DFT results

Pt3CuNiAl3 [I4mm, #107]
functional: DFT (r2SCAN)
volume of the unit cell: 447.5 Å³
number of atoms in the cell: 32

Co3Ir [Pm-3m]
functional: DFT (r2SCAN)
cell volume V (Z = 1): 48.20 Å³

Zn3GaAlO6 [R3m]
functional: hybrid DFT (HSE06)
unit cell volume (hexagonal axes): 358.2 Å³
number of formula units Z: 3

β-indium(III) selenide
functional: r2SCAN+rVV10
cell volume V (hexagonal axes, Z = 3): 381.4 Å³

LaLiOS [P4/nmm, #129]
functional: MACE-MPA-0 (machine-learned potential)
unit-cell volume: 140.9 Å³
number of formula units Z: 2

AlV2O4 [Fd-3m]
functional: DFT (r2SCAN)
cell volume: 560.6 Å³
number of atoms in the cell: 56
volume per atom: 10.01 Å³

KCaCoH6 [F-43m, #216]
functional: DFT (PBEsol)
volume of the conventional unit cell: 382.5 Å³
number of formula units Z: 4

Rh3PtAl4 [P4/mmm, #123]
functional: BEEF-vdW
unit cell volume (Z = 1): 111.6 Å³
volume per atom: 13.95 Å³

Ba2CaTaO6 [C2/m, #12]
functional: MACE-MPA-0 (machine-learned potential)
volume of the unit cell: 317.2 Å³
number of formula units Z: 2

C24H36CoN2O8 [P1, #1]
functional: r2SCAN+rVV10
volume of the conventional unit cell: 612.0 Å³
number of atoms in the cell: 71

rhodium disulfide [P4_2/mnm, #136]
functional: DFT (PBE)
unit cell volume (6 atoms): 109.2 Å³

Gd2Ni3Si5 [Ibam, #72]
functional: PBE+U
volume of the unit cell (40 atoms): 612.4 Å³

ScCoNiGe2 [I-4m2, #119]
functional: SevenNet-0 (machine-learned potential)
unit cell volume: 150.0 Å³
number of formula units Z: 2

YZr2O5Cl [P2_1/c, #14]
functional: DFT (PBEsol)
unit cell volume (36 atoms): 482.4 Å³

Rh6CuIn5 [C2/m, #12]
functional: DFT (PBEsol)
cell volume: 374.4 Å³
number of formula units Z: 2
volume per atom: 15.60 Å³

K5NaSb2 [P3m1, #156]
functional: MS2
unit cell volume: 327.1 Å³
number of formula units Z: 1
volume per atom: 40.89 Å³

Y3VO7 [C222_1, #20]
functional: DFT (r2SCAN)
volume of the unit cell: 557.9 Å³
number of formula units Z: 4

La2GeS5 [P2_1/c, #14]
functional: DFT (r2SCAN)
conventional cell volume: 768.6 Å³
number of atoms in the cell: 32

nadorite (PbSbO2Cl)
functional: DFT (r2SCAN)
unit cell volume: 379.8 Å³
number of atoms in the cell: 20

Rb2MnI4 [I4/mmm, #139]
functional: DFT (PBEsol)
unit cell volume (Z = 2): 573.0 Å³

Ti2WO7 [C2/m]
functional: r2SCAN+U
unit cell volume (Z = 6): 760.2 Å³
volume per atom: 12.67 Å³

Y2Co2Ge2C [C2/m, #12]
functional: DFT (r2SCAN)
unit cell volume: 224.6 Å³
number of atoms in the cell: 14

Rb2Sn2O3 [R-3m, #166]
functional: DFT (r2SCAN)
unit cell volume (hexagonal axes, 21 atoms): 491.8 Å³
volume per atom: 23.42 Å³

Ta2ZnC [R3m, #160]
functional: hybrid DFT (HSE06)
unit cell volume (hexagonal axes, 12 atoms): 172.0 Å³